Computed values

We ran r2SCAN+rVV10 shifted to the HSE06 gap on KAsS3 [P21, #4] and found that its calculated onset above band gap is 0.07 eV, its onset of direct absorption at 10 per μm is 3.14 eV, its direct absorption at 589 nm is 0.00 per μm and its efficiency of an ideal solar cell 0.5 μm thick by direct absorption is 7.8 %.

We ran r2SCAN+rVV10 shifted to the HSE06 gap on ZrNAt [Pmmn, #59] and found that its calculated onset above band gap is 0.51 eV, its onset of direct absorption at 10 per μm is 3.13 eV, its direct absorption at 589 nm is 1.0 per μm and its efficiency of an ideal solar cell 0.5 μm thick by direct absorption is 18.1 %.